First-principles data

Within HSE, NaAg2AuS2 (C2/m) is found to have a cell volume (Z = 2) of 338.6 Å³.
Within SG4, CuAgHgSnSe4 (I-4) is found to have a cell volume (16 atoms) of 410.6 Å³.
Ra2CaCl6 (Immm) was studied in r2SCAN+rVV10, where its cell volume (Z = 2) equals 563.9 Å³.
Within GGA-PBEsol, InAl5SbAs5 (P3m1) is found to have a cell volume (Z = 1) of 297.0 Å³ and a volume per atom of 24.75 Å³.
Within GGA-PBE, AgLiSO4 (P63) is found to have a cell volume (14 atoms) of 188.2 Å³.
MnPb (P213) was studied in HISS, where its cell volume (8 atoms) equals 194.0 Å³.
Ag2HfWO6 (R-3) was studied in TPSSh, where its cell volume (hexagonal axes, Z = 3) equals 368.6 Å³.
GdAgGe28Te6Se24 (Pm) was studied in r²SCAN, where its cell volume equals 1520 Å³ and its number of formula units Z equals 1.